Calculated properties

crystal	symmetry	case	method	result
monoclinic PaSnBr6	C2/m	-	r²SCAN+rVV10	calculated energy band gap 1.10 eV
film of hexagonal Hf5Ge3(10-10) on TaN(10-11) [P-6m2]	-	-	r²SCAN+rVV10	interface separation energy 3.75 J/m2; minimum interfacial distance 2.32 Å; interfacial contact potential -0.49 eV
CrWN2	Amm2	-	hybrid DFT (HSE06)	calculated energy band gap 0.06 eV
orthorhombic MgRh2In2	Imma	-	DFT (r2SCAN)	density of states at the Fermi energy 0.28 per eV per atom
film of hexagonal Nb2AlC(0001) on hexagonal HfB2(0001)	-	-	r²SCAN+rVV10	interface separation energy 7.89 J/m2; minimum interfacial distance 2.47 Å; interfacial contact potential -1.46 eV
triclinic SrY2Si3O10	P-1	P-on-Si substitution, site 2i at 0.38 0.76 0.63	hybrid DFT (HSE06)	(-/+) thermodynamic transition level above the valence band edge 5.36 eV; (-/+) thermodynamic transition level below the conduction band edge 1.46 eV
rhombohedral Sr2PdAl	R3m	-	DFT (PBEsol)	formation energy -0.46 eV per atom
trigonal KSnVCl6	P312	-	r²SCAN+U+rVV10	effective mass of electrons in the (001) plane 4.3 mₑ; electron m* (∥ c) 5.1 mₑ